Simulation summary

CaMn2C2 [Fddd]
functional: r2SCAN meta-GGA
nearest-neighbour Mn–C distance: 1.95 Å
nearest-neighbour Ca–C distance: 2.69 Å

SrY2Al9 [R-3m]
functional: r2SCAN meta-GGA
nearest-neighbour Al–Al distance: 2.73 Å
nearest-neighbour Y–Al distance: 3.21 Å
nearest-neighbour Sr–Al distance: 3.26 Å

YMg2Ti3S8 [R-3m]
functional: r2SCAN meta-GGA
nearest-neighbour Mg–S distance: 2.44 Å
nearest-neighbour Ti–S distance: 2.51 Å
nearest-neighbour Y–S distance: 2.69 Å

BaIr2In5 [Immm]
functional: r2SCAN meta-GGA
nearest-neighbour Ir–In distance: 2.58 Å
nearest-neighbour Ba–In distance: 3.70 Å

YPd2Au [P4/mmm]
functional: r2SCAN meta-GGA
nearest-neighbour Pd–Au distance: 2.91 Å
nearest-neighbour Y–Pd distance: 2.91 Å

LiAg2IBr6 [P1]
functional: r2SCAN+rVV10
nearest-neighbour Li–Br distance: 2.55 Å
nearest-neighbour Ag–Br distance: 2.66 Å
nearest-neighbour I–Br distance: 2.68 Å

Mg2Ag4In3 [R-3m]
functional: r2SCAN meta-GGA
nearest-neighbour Ag–In distance: 2.78 Å
nearest-neighbour Mg–Ag distance: 2.84 Å

Hg3MnS2F6 [P-3m1]
functional: r2SCAN+U+rVV10
nearest-neighbour Mn–F distance: 1.81 Å
nearest-neighbour Hg–S distance: 2.36 Å

SrPtO3 [P63mc]
functional: r2SCAN meta-GGA
nearest-neighbour Pt–O distance: 2.02 Å
nearest-neighbour Sr–O distance: 2.56 Å

NiCo5Te12 [C2/m]
functional: r2SCAN+rVV10
nearest-neighbour Co–Te distance: 2.53 Å
nearest-neighbour Ni–Te distance: 2.55 Å

ZrPt6Zn5 [Cmmm]
functional: r2SCAN meta-GGA
nearest-neighbour Pt–Zn distance: 2.64 Å
nearest-neighbour Zr–Pt distance: 2.76 Å

LaY2Pt [Pnma]
functional: r2SCAN meta-GGA
nearest-neighbour La–Pt distance: 2.86 Å
nearest-neighbour Y–Pt distance: 2.87 Å

NaMnF3 [R3c]
functional: r2SCAN+U
nearest-neighbour Mn–F distance: 2.09 Å
nearest-neighbour Na–F distance: 2.25 Å

LaGaSe2 [Pmc21]
functional: r2SCAN+rVV10
nearest-neighbour Ga–Se distance: 2.48 Å
nearest-neighbour La–Se distance: 3.08 Å

TaNb6Sb [Amm2]
functional: r2SCAN meta-GGA
nearest-neighbour Nb–Nb distance: 2.81 Å
nearest-neighbour Ta–Nb distance: 2.86 Å
nearest-neighbour Nb–Sb distance: 2.87 Å

MgGaAlO4 [P4122]
functional: r2SCAN meta-GGA
nearest-neighbour Al–O distance: 1.79 Å
nearest-neighbour Ga–O distance: 1.96 Å
nearest-neighbour Mg–O distance: 2.04 Å